CdIn₂Te₂Se₂ (C2) by r2SCAN+D3(BJ) => E_form -0.59 eV atom⁻¹
CsK2Au3Br6 (C2/m) by r2SCAN+SOC => mean atomic volume 48.2 Å^3/atom
TaFeGe (Pnma) by DFT-r2SCAN => largest sphere-integrated spin magnetic moment 2.51 Bohr magnetons, average spin splitting in the highest 1 eV of occupied states 0.089 eV, avg. spin splitting (CBM to CBM + 1 eV) 0.060 eV, energy of the lowest competing magnetic order relative to the lowest altermagnetic order 14 meV per magnetic atom
ZrRhPdCu (Pmmm) by DFT-r2SCAN => calculated bandgap energy 0.00 eV
Sc₃Au₄In (P4/mmm) by DFT-r2SCAN => mean Bader effective charge QB of Sc 1.66 e, mean Bader effective charge QB of Au -1.36 e, mean Bader effective charge QB of In 0.44 e
jadeite (NaAlSi₂O₆) (C2/c) by DFT-r2SCAN => rms displacement of Na along the a axis at 298 K 0.124 Å, rms displacement u_rms of Na along [010] at T = 298 K 0.085 Å, root mean square atomic displacement (Na, ∥ c, 298 K) 0.103 Å, rms displacement of Al along the a axis at 298 K 0.062 Å, rms displacement u_rms of Al along [010] at T = 298 K 0.061 Å, root mean square atomic displacement (Al, ∥ c, 298 K) 0.062 Å
CaInGa (P6₃mc) by DFT-r2SCAN => 4p orbital population per Ga atom (occupied states) 2.6, band center ε_4p − EF of occupied Ga states -2.80 eV
Sr₂ZnP₂ (Cmc2₁) by HSE06 + spin-orbit coupling => thermoelectric power of the undoped crystal at 900 K -262 μV/K
Fr2CuH3 (C2/c) by DFT-r2SCAN => ΔE_hull 0.0 meV per atom, ρ 5.53 g/cm^3, energy of formation including the spin-orbit interaction -0.141 eV atom⁻¹
Ti₅NbC₃ (C2/m) by DFT-r2SCAN => ε2^inter(3 eV) 14, ε2^inter(5 eV) 8.3
fcc Pt(111) on cubic ZrO₂(111) by r2SCAN+rVV10 (remark: this method failed a lab check: work of separation) => work of separation 1.27 J/m2
BaYMg₂ (P4/mmm) by DFT-r2SCAN => Ba 5d partial density of states at the Fermi level per eV per Ba atom 1.18, Y 4d partial density of states at the Fermi level per eV per Y atom 1.22
Sr₂MgWO₆ (I4/m), conduction electrons by HSE06 + spin-orbit coupling => maximum PF/τ at 300 K 25 ×10¹⁰ W/(m K² s), maximum PF/τ at 600 K 49 ×10¹⁰ W/(m K² s), maximum PF/τ at 900 K 58 ×10¹⁰ W/(m K² s)
CuNi₃O₆ (P1), double counting: following, bands: pbesol, kelvin: 600 by PBEsol+DMFT at 600 K => magnetic-ion character at the poorer band edge in DMFT, set to 0 if gapless or if a wide band determines the gap 0.00 %
C₁₂H₂₂Cl₂MgN₁₀O₆ (P1̄) by DFT-HSE06 => calculated bandgap energy 3.95 eV
TaGe₂ (C2/m) by revTPSS => D(E) averaged from about 0.2 eV below to about 0.2 eV above EF 0.543 states/eV per atom
Rb₂LaPmSe₄ (P2/m) by r2SCAN+rVV10 => mean Bader effective charge QB of Rb 0.79 e, mean Bader effective charge QB of La 1.86 e, mean Bader effective charge QB of Pm 1.89 e, mean Bader effective charge QB of Se -1.33 e
ZrSSe (P2₁/m), (100) in-plane biaxial strain of +1.5% by DFT-r2SCAN => calculated bandgap energy 1.03 eV [measured: ZrSSe (P-3m1): band gap = 1.46 eV (single crystal, n-type, approximate)]
RbFe2AuCl8 (P-1) by r2SCAN+U+rVV10 shifted to the HSE06 gap => calculated absorption onset energy minus bandgap 0.06 eV, direct absorption onset at α = 10 μm⁻¹ 2.99 eV, α at 589 nm (direct transitions only) 0.00 per μm, limiting efficiency of a 0.5-micrometre-thick solar cell based on the direct absorption spectrum 7.7 %
Co₂NiPt₈ (C2/m) by DFT-HSE06 => calculated bandgap energy 0.00 eV
2H-MoSe₂ by HSE06 + spin-orbit coupling => undoped thermopower at 900 K with ∇T along a -60 μV/K
Mg₂SnO₄ (Pbam) by DFT-r2SCAN => F_vib(50 K) 71 meV per atom, F_vib(100 K) 70 meV per atom, F_vib(200 K) 64 meV per atom, F_vib(298 K) 50 meV per atom, F_vib(600 K) -26 meV per atom, F_vib(1000 K) -182 meV per atom
La₄Si₂O₇Se₃ (I4₁/amd), Mg on the La site (Mg_La), Wyckoff site 16h, x = 0, y = 0.01, z = 0.33 by DD-RSH-CAM => (+/-) charge transition level above the VBM 0.97 eV, (+/-) charge transition level below the CBM 2.92 eV
amorphous Si51B27Ca22 oxide by r2SCAN+rVV10 (remark: a learned potential made the glass) => average BEC of B 2.13 e, average BEC of Ca 2.35 e, average BEC of O -1.66 e, average BEC of Si 3.20 e